First-principles data

When SrPt2InGe (P21/m) is calculated with DFT-r2SCAN, the formation energy relative to the convex hull is 0.0 meV atom⁻¹, the energy of cohesion is 4.75 eV atom⁻¹, the density of states at the Fermi level is 0.47 per eV per atom, the bare electronic specific heat coefficient γ is 5.55 mJ/(mol K²), the ρ is 10.35 g/cm^3 and the ΔE_f with SOC is -0.834 eV atom⁻¹.

We ran DFT-r2SCAN on Sr3Zn2Sn7 (Cmmm) and found that its formation energy relative to the convex hull is 76 meV atom⁻¹, its energy of cohesion is 2.99 eV atom⁻¹, its density of states at the Fermi level is 0.33 per eV per atom, its bare electronic specific heat coefficient γ is 9.2 mJ/(mol K²), its ρ is 6.06 g/cm^3 and its ΔE_f with SOC is -0.394 eV atom⁻¹.

We ran DFT-r2SCAN on Mg2CoPt9 (P4/mmm) and found that its formation energy relative to the convex hull is 0.0 meV atom⁻¹, its energy of cohesion is 5.40 eV atom⁻¹, its density of states at the Fermi level is 0.76 per eV per atom, its bare electronic specific heat coefficient γ is 21.5 mJ/(mol K²), its ρ is 17.29 g/cm^3 and its ΔE_f with SOC is -0.437 eV atom⁻¹.

When Sc2Ga3 (Cmcm) is calculated with DFT-r2SCAN, the formation energy relative to the convex hull is 29 meV atom⁻¹, the energy of cohesion is 3.95 eV atom⁻¹, the density of states at the Fermi level is 0.45 per eV per atom, the bare electronic specific heat coefficient γ is 5.30 mJ/(mol K²) and the ρ is 5.43 g/cm^3.

We ran r2SCAN+rVV10 on Ba6Ag2Al (Fmmm) and found that its formation energy relative to the convex hull is 17 meV atom⁻¹, its energy of cohesion is 2.76 eV atom⁻¹, its density of states at the Fermi level is 0.92 per eV per atom, its bare electronic specific heat coefficient γ is 19.44 mJ/(mol K²) and its ρ is 4.53 g/cm^3.

When AgHgBr4 (C2/m) is calculated with r2SCAN+rVV10, the formation energy relative to the convex hull is 32 meV atom⁻¹, the energy of cohesion is 2.03 eV atom⁻¹, the density of states at the Fermi level is 0.38 per eV per atom, the bare electronic specific heat coefficient γ is 5.34 mJ/(mol K²), the ρ is 6.10 g/cm^3 and the ΔE_f with SOC is -0.390 eV atom⁻¹.

When Na2Ag3Cl8 (C2/m) is calculated with r2SCAN+rVV10, the formation energy relative to the convex hull is 39 meV atom⁻¹, the energy of cohesion is 2.73 eV atom⁻¹, the density of states at the Fermi level is 0.47 per eV per atom, the bare electronic specific heat coefficient γ is 14.3 mJ/(mol K²) and the ρ is 3.37 g/cm^3.

We ran DFT-r2SCAN on CaNiSn3 (I4mm) and found that its formation energy relative to the convex hull is 55 meV atom⁻¹, its energy of cohesion is 3.66 eV atom⁻¹, its density of states at the Fermi level is 0.32 per eV per atom, its bare electronic specific heat coefficient γ is 3.75 mJ/(mol K²), its ρ is 6.37 g/cm^3 and its ΔE_f with SOC is -0.360 eV atom⁻¹.

When Ca8Ir2Pd (Cm) is calculated with DFT-r2SCAN, the formation energy relative to the convex hull is 70 meV atom⁻¹, the energy of cohesion is 3.50 eV atom⁻¹, the density of states at the Fermi level is 0.62 per eV per atom, the bare electronic specific heat coefficient γ is 16.1 mJ/(mol K²), the ρ is 4.21 g/cm^3 and the ΔE_f with SOC is -0.297 eV atom⁻¹.

We ran DFT-r2SCAN on ScPd9Bi2 (P4/mmm) and found that its formation energy relative to the convex hull is 11 meV atom⁻¹, its energy of cohesion is 4.24 eV atom⁻¹, its density of states at the Fermi level is 0.36 per eV per atom, its bare electronic specific heat coefficient γ is 10.3 mJ/(mol K²), its ρ is 11.78 g/cm^3 and its ΔE_f with SOC is -0.408 eV atom⁻¹.

When Y3BiTe2 (Immm) is calculated with r2SCAN+rVV10, the formation energy relative to the convex hull is 14 meV atom⁻¹, the energy of cohesion is 4.86 eV atom⁻¹, the density of states at the Fermi level is 0.47 per eV per atom, the bare electronic specific heat coefficient γ is 6.72 mJ/(mol K²), the ρ is 6.82 g/cm^3 and the ΔE_f with SOC is -1.413 eV atom⁻¹.

We ran DFT-r2SCAN on Zr6Fe2Ag (Immm) and found that its formation energy relative to the convex hull is 135 meV atom⁻¹, its energy of cohesion is 5.11 eV atom⁻¹, its density of states at the Fermi level is 0.85 per eV per atom, its bare electronic specific heat coefficient γ is 17.91 mJ/(mol K²) and its ρ is 7.08 g/cm^3.

We ran DFT-r2SCAN on LaAg7Al5 (Imm2) and found that its formation energy relative to the convex hull is 0.0 meV atom⁻¹, its energy of cohesion is 3.45 eV atom⁻¹, its density of states at the Fermi level is 0.34 per eV per atom, its bare electronic specific heat coefficient γ is 10.3 mJ/(mol K²) and its ρ is 7.32 g/cm^3.

We ran DFT-r2SCAN on Ru4Si3 (Pnma) and found that its formation energy relative to the convex hull is 11 meV atom⁻¹, its energy of cohesion is 6.15 eV atom⁻¹, its density of states at the Fermi level is 0.39 per eV per atom, its bare electronic specific heat coefficient γ is 6.44 mJ/(mol K²) and its ρ is 9.13 g/cm^3.

When MnNpO4 (Cmmm) is calculated with r2SCAN+U, the formation energy relative to the convex hull is 9 meV atom⁻¹, the density of states at the Fermi level is 0.05 per eV per atom, the bare electronic specific heat coefficient γ is 0.72 mJ/(mol K²), the ρ is 7.71 g/cm^3 and the ΔE_f with SOC is -2.864 eV atom⁻¹.

When Ni5Ag3 (Cmmm) is calculated with DFT-r2SCAN, the formation energy relative to the convex hull is 317 meV atom⁻¹, the energy of cohesion is 3.67 eV atom⁻¹, the density of states at the Fermi level is 0.82 per eV per atom, the bare electronic specific heat coefficient γ is 15.44 mJ/(mol K²) and the ρ is 9.86 g/cm^3.

We ran DFT-r2SCAN on Sc6AgGa3 (P21/m) and found that its formation energy relative to the convex hull is 91 meV atom⁻¹, its energy of cohesion is 4.00 eV atom⁻¹, its density of states at the Fermi level is 0.70 per eV per atom, its bare electronic specific heat coefficient γ is 16.5 mJ/(mol K²) and its ρ is 4.85 g/cm^3.

When BaPtAuAl5 (Imm2) is calculated with DFT-r2SCAN, the formation energy relative to the convex hull is 0.0 meV atom⁻¹, the energy of cohesion is 4.32 eV atom⁻¹, the density of states at the Fermi level is 0.26 per eV per atom, the bare electronic specific heat coefficient γ is 4.80 mJ/(mol K²), the ρ is 6.85 g/cm^3 and the ΔE_f with SOC is -0.694 eV atom⁻¹.

We ran DFT-r2SCAN on Ba4MgSbO8 (Cmmm) and found that its formation energy relative to the convex hull is 0.0 meV atom⁻¹, its energy of cohesion is 5.10 eV atom⁻¹, its density of states at the Fermi level is 0.30 per eV per atom, its bare electronic specific heat coefficient γ is 9.9 mJ/(mol K²), its ρ is 6.09 g/cm^3 and its ΔE_f with SOC is -2.587 eV atom⁻¹.

We ran r2SCAN+rVV10 on AsP (P3m1) and found that its formation energy relative to the convex hull is 66 meV atom⁻¹, its energy of cohesion is 3.24 eV atom⁻¹, its density of states at the Fermi level is 0.07 per eV per atom, its bare electronic specific heat coefficient γ is 0.34 mJ/(mol K²) and its ρ is 3.75 g/cm^3.

When La3Sb2S (P-3m1) is calculated with r2SCAN+rVV10, the formation energy relative to the convex hull is 31 meV atom⁻¹, the energy of cohesion is 5.36 eV atom⁻¹, the density of states at the Fermi level is 0.35 per eV per atom, the bare electronic specific heat coefficient γ is 4.92 mJ/(mol K²), the ρ is 6.09 g/cm^3 and the ΔE_f with SOC is -1.807 eV atom⁻¹.

When Na2NiIO6 (C2/m) is calculated with DFT-r2SCAN, the formation energy relative to the convex hull is 141 meV atom⁻¹, the energy of cohesion is 3.47 eV atom⁻¹, the density of states at the Fermi level is 0.48 per eV per atom, the bare electronic specific heat coefficient γ is 11.3 mJ/(mol K²), the ρ is 4.98 g/cm^3 and the ΔE_f with SOC is -0.946 eV atom⁻¹.

We ran DFT-r2SCAN on Sc3Mg2Ir (Cmmm) and found that its formation energy relative to the convex hull is 29 meV atom⁻¹, its energy of cohesion is 4.21 eV atom⁻¹, its density of states at the Fermi level is 0.59 per eV per atom, its bare electronic specific heat coefficient γ is 8.34 mJ/(mol K²), its ρ is 5.05 g/cm^3 and its ΔE_f with SOC is -0.439 eV atom⁻¹.

When strontium-intercalated graphite (SrC6) is calculated with DFT-r2SCAN, the formation energy relative to the convex hull is 0.0 meV atom⁻¹, the energy of cohesion is 6.86 eV atom⁻¹, the density of states at the Fermi level is 0.23 per eV per atom, the bare electronic specific heat coefficient γ is 3.71 mJ/(mol K²) and the ρ is 3.33 g/cm^3.

When K2AgSnBr6 (I4/m) is calculated with r2SCAN+rVV10, the formation energy relative to the convex hull is 37 meV atom⁻¹, the energy of cohesion is 2.93 eV atom⁻¹, the density of states at the Fermi level is 0.17 per eV per atom, the bare electronic specific heat coefficient γ is 4.0 mJ/(mol K²), the ρ is 4.10 g/cm^3 and the ΔE_f with SOC is -1.184 eV atom⁻¹.

When YCu2Sn2 (P4/nmm) is calculated with DFT-r2SCAN, the formation energy relative to the convex hull is 48 meV atom⁻¹, the energy of cohesion is 4.05 eV atom⁻¹, the density of states at the Fermi level is 0.30 per eV per atom, the bare electronic specific heat coefficient γ is 3.60 mJ/(mol K²), the ρ is 7.44 g/cm^3 and the ΔE_f with SOC is -0.367 eV atom⁻¹.

When K2FeTeO6 (R-3m) is calculated with r2SCAN+U, the formation energy relative to the convex hull is 93 meV atom⁻¹, the density of states at the Fermi level is 0.42 per eV per atom, the bare electronic specific heat coefficient γ is 9.9 mJ/(mol K²), the ρ is 4.44 g/cm^3 and the ΔE_f with SOC is -1.475 eV atom⁻¹.

When Sc3Zn7Ga4 (C2/m) is calculated with DFT-r2SCAN, the formation energy relative to the convex hull is 7 meV atom⁻¹, the energy of cohesion is 2.82 eV atom⁻¹, the density of states at the Fermi level is 0.30 per eV per atom, the bare electronic specific heat coefficient γ is 9.8 mJ/(mol K²) and the ρ is 6.36 g/cm^3.

When Sr3GeN (Pm-3m) is calculated with r2SCAN+rVV10, the formation energy relative to the convex hull is 48 meV atom⁻¹, the energy of cohesion is 3.63 eV atom⁻¹, the density of states at the Fermi level is 0.78 per eV per atom, the bare electronic specific heat coefficient γ is 9.25 mJ/(mol K²) and the ρ is 4.30 g/cm^3.

When Cu3InS4 (I-42m) is calculated with DFT-r2SCAN, the formation energy relative to the convex hull is 3 meV atom⁻¹, the energy of cohesion is 3.71 eV atom⁻¹, the density of states at the Fermi level is 0.73 per eV per atom, the bare electronic specific heat coefficient γ is 13.84 mJ/(mol K²) and the ρ is 4.70 g/cm^3.

We ran DFT-r2SCAN on Ti2CoIr9 (P4/mmm) and found that its formation energy relative to the convex hull is 27 meV atom⁻¹, its energy of cohesion is 7.02 eV atom⁻¹, its density of states at the Fermi level is 0.66 per eV per atom, its bare electronic specific heat coefficient γ is 18.7 mJ/(mol K²), its ρ is 18.56 g/cm^3 and its ΔE_f with SOC is -0.503 eV atom⁻¹.

We ran DFT-r2SCAN on BaIr2Ga3 (Cmcm) and found that its formation energy relative to the convex hull is 0.0 meV atom⁻¹, its energy of cohesion is 4.77 eV atom⁻¹, its density of states at the Fermi level is 0.39 per eV per atom, its bare electronic specific heat coefficient γ is 5.46 mJ/(mol K²), its ρ is 10.35 g/cm^3 and its ΔE_f with SOC is -0.615 eV atom⁻¹.